Ca4LaO(BO3)3 (Cm, no. 8)
functional: revPBE+D3
unit cell volume (36 atoms): 466.6 Å³

TiPtSiGe (Pmc21)
functional: GGA-PBEsol
remark: doubtful: it relaxed to a cell whose proportions differ from the given one's by over 8%
volume of the conventional unit cell: 124.1 Å³
number of atoms in the cell: 8
volume per atom: 15.51 Å³